[r²SCAN] Mg3MnS4 (No. 215): Mn 3d orbital occupancy per atom = 5.3, barycentre of the filled part of the Mn 3d band referenced to the valence band edge E_v = -2.07 eV, S 3p orbital occupancy per atom = 5.4, barycentre of the filled part of the S 3p band referenced to the valence band edge E_v = -2.23 eV
[r²SCAN] Na5Li3Cl8 (R-3m): Cl 3p orbital occupancy per atom = 5.8, barycentre of the filled part of the Cl 3p band referenced to the valence band edge E_v = -0.94 eV
[r²SCAN] Y2Ni4InSn3 (P-4m2): In 5p orbital occupancy per atom = 2.3, In 5p-band center vs. E_F (occupied states) = -3.36 eV, Sn 5s orbital occupancy per atom = 1.4, Sn 5s-band center vs. E_F (occupied states) = -7.99 eV, Sn 5p orbital occupancy per atom = 3.1, Sn 5p-band center vs. E_F (occupied states) = -3.14 eV
[r²SCAN] Fe4ZnGaC2 (P-6m2): Fe 3d orbital occupancy per atom = 6.7, Fe 3d-band center vs. E_F (occupied states) = -2.77 eV, Zn 3d orbital occupancy per atom = 10, Zn 3d-band center vs. E_F (occupied states) = -7.24 eV, Ga 4s orbital occupancy per atom = 1.1, Ga 4s-band center vs. E_F (occupied states) = -7.29 eV
[r2SCAN+rVV10] AcNa3Te6Y2 (No. 12): Te 5p orbital occupancy per atom = 4.8, barycentre of the filled part of the Te 5p band referenced to the valence band edge E_v = -1.58 eV
[r²SCAN] CoGa2Mn (No. 123): Mn 3d orbital occupancy per atom = 5.8, Mn 3d-band center vs. E_F (occupied states) = -2.46 eV, Co 3d orbital occupancy per atom = 8.0, Co 3d-band center vs. E_F (occupied states) = -1.66 eV, Ga 4s orbital occupancy per atom = 1.1, Ga 4s-band center vs. E_F (occupied states) = -7.49 eV
[r²SCAN] La3CmO4Cl4 (No. 25): per-atom curium 5f orbital population (occupied states) = 7.1, center of gravity of occupied Cm 5f states relative to the valence band edge E_v = -0.70 eV, O 2p orbital occupancy per atom = 4.7, barycentre of the filled part of the O 2p band referenced to the valence band edge E_v = -1.64 eV, Cl 3p orbital occupancy per atom = 5.4, barycentre of the filled part of the Cl 3p band referenced to the valence band edge E_v = -2.31 eV
[r²SCAN] Bi2CaPd3 (No. 12): Pd 4d orbital occupancy per atom = 9.4, Pd 4d-band center vs. E_F (occupied states) = -2.89 eV, Bi 6s orbital occupancy per atom = 1.8, Bi 6s-band center vs. E_F (occupied states) = -11.34 eV, Bi 6p orbital occupancy per atom = 3.5, Bi 6p-band center vs. E_F (occupied states) = -3.35 eV
[r²SCAN] Ge2IrRhZr2 (No. 26): Zr 4d orbital occupancy per atom = 3.0, Zr 4d-band center vs. E_F (occupied states) = -2.50 eV, Rh 4d orbital occupancy per atom = 8.3, Rh 4d-band center vs. E_F (occupied states) = -3.01 eV, Ir 5d orbital occupancy per atom = 8.0, Ir 5d-band center vs. E_F (occupied states) = -3.26 eV
[r2SCAN+rVV10] C14H12N4O5 (No. 2): C 2p orbital occupancy per atom = 2.7, barycentre of the filled part of the C 2p band referenced to the valence band edge E_v = -5.29 eV, H 1s orbital occupancy per atom = 0.6, barycentre of the filled part of the H 1s band referenced to the valence band edge E_v = -6.02 eV, O 2p orbital occupancy per atom = 4.3, barycentre of the filled part of the O 2p band referenced to the valence band edge E_v = -4.24 eV
[r²SCAN] BiOSe (No. 139): Bi 6s orbital occupancy per atom = 1.8, barycentre of the filled part of the Bi 6s band referenced to the valence band edge E_v = -9.81 eV, Bi 6p orbital occupancy per atom = 1.5, barycentre of the filled part of the Bi 6p band referenced to the valence band edge E_v = -4.45 eV, O 2p orbital occupancy per atom = 4.9, barycentre of the filled part of the O 2p band referenced to the valence band edge E_v = -3.93 eV
[r2SCAN+U] CoO9Sr3Ti2 (No. 164): Co 3d orbital occupancy per atom = 6.9, barycentre of the filled part of the Co 3d band referenced to the valence band edge E_v = -3.92 eV, Ti 3d orbital occupancy per atom = 2.0, barycentre of the filled part of the Ti 3d band referenced to the valence band edge E_v = -3.43 eV, O 2p orbital occupancy per atom = 5.1, barycentre of the filled part of the O 2p band referenced to the valence band edge E_v = -2.38 eV
[r²SCAN] CGaSc2Y (No. 123): Y 4d orbital occupancy per atom = 2.0, Sc 3d orbital occupancy per atom = 1.7, Sc 3d-band center vs. E_F (occupied states) = -1.77 eV, Ga 4s orbital occupancy per atom = 1.3, Ga 4s-band center vs. E_F (occupied states) = -5.85 eV, Ga 4p orbital occupancy per atom = 2.8
[r²SCAN] L21 MgNi2Sn: Ni 3d orbital occupancy per atom = 9.1, Ni 3d-band center vs. E_F (occupied states) = -1.82 eV, Sn 5s orbital occupancy per atom = 1.5, Sn 5s-band center vs. E_F (occupied states) = -8.61 eV, Sn 5p orbital occupancy per atom = 3.5, Sn 5p-band center vs. E_F (occupied states) = -4.04 eV
[r²SCAN] Ta2Fe5GaB2 (P4/mbm): Ga 4p orbital occupancy per atom = 2.6, Ga 4p-band center vs. E_F (occupied states) = -3.73 eV, B 2p orbital occupancy per atom = 2.7, B 2p-band center vs. E_F (occupied states) = -4.31 eV
[r²SCAN] Sr2Ag5Ga2 (P4/mmm): Ag 4d orbital occupancy per atom = 9.8, Ag 4d-band center vs. E_F (occupied states) = -5.13 eV, Ga 4s orbital occupancy per atom = 1.4, Ga 4s-band center vs. E_F (occupied states) = -6.57 eV, Ga 4p orbital occupancy per atom = 2.9, Ga 4p-band center vs. E_F (occupied states) = -2.48 eV
[r2SCAN+U] Cr2UTcO8 (Cmmm): Tc 4d orbital occupancy per atom = 4.8, barycentre of the filled part of the Tc 4d band referenced to the valence band edge E_v = -3.96 eV, O 2p orbital occupancy per atom = 4.8, barycentre of the filled part of the O 2p band referenced to the valence band edge E_v = -4.84 eV
[r²SCAN] K2EuF5 (Pnma): F 2p orbital occupancy per atom = 5.6, barycentre of the filled part of the F 2p band referenced to the valence band edge E_v = -2.38 eV
[r2SCAN+U+rVV10] Cl9Cr2Cs3 (No. 194): Cs 5p orbital occupancy per atom = 6.0, barycentre of the filled part of the Cs 5p band referenced to the valence band edge E_v = -5.94 eV, Cr 3d orbital occupancy per atom = 4.5, barycentre of the filled part of the Cr 3d band referenced to the valence band edge E_v = -1.90 eV, Cl 3p orbital occupancy per atom = 5.5, barycentre of the filled part of the Cl 3p band referenced to the valence band edge E_v = -1.62 eV
[r2SCAN+U] Na5CoO2(CO3) (P2): Co 3d orbital occupancy per atom = 7.5, barycentre of the filled part of the Co 3d band referenced to the valence band edge E_v = -1.70 eV, C 2p orbital occupancy per atom = 1.4, barycentre of the filled part of the C 2p band referenced to the valence band edge E_v = -7.22 eV, O 2p orbital occupancy per atom = 5.0, barycentre of the filled part of the O 2p band referenced to the valence band edge E_v = -3.33 eV
[r2SCAN+rVV10] Ca3Sn4Te8 (No. 12): Sn 5s orbital occupancy per atom = 1.8, Sn 5s-band center vs. E_F (occupied states) = -6.23 eV, Sn 5p orbital occupancy per atom = 2.0, Te 5s orbital occupancy per atom = 1.8, Te 5s-band center vs. E_F (occupied states) = -10.96 eV, Te 5p orbital occupancy per atom = 4.7
[r2SCAN+rVV10] Pu2Rb2Te6Zr (No. 12): Rb 4p orbital occupancy per atom = 6.0, barycentre of the filled part of the Rb 4p band referenced to the valence band edge E_v = -11.63 eV, Pu 6d orbital occupancy per atom = 2.1, Pu 5f orbital occupancy per atom = 5.3, barycentre of the filled part of the Pu 5f band referenced to the valence band edge E_v = -0.83 eV, Zr 4d orbital occupancy per atom = 2.7
[r2SCAN+U] cobalt orthogermanate (Co2GeO4) (No. 166): O 2p orbital occupancy per atom = 5.2, barycentre of the filled part of the O 2p band referenced to the valence band edge E_v = -3.81 eV
[r²SCAN] YBi3Ru4O14 (R-3m): Y 4d orbital occupancy per atom = 1.1, Y 4d-band center vs. E_F (occupied states) = -5.03 eV, Bi 6s orbital occupancy per atom = 1.8, Bi 6s-band center vs. E_F (occupied states) = -9.60 eV, Bi 6p orbital occupancy per atom = 1.3, Bi 6p-band center vs. E_F (occupied states) = -5.39 eV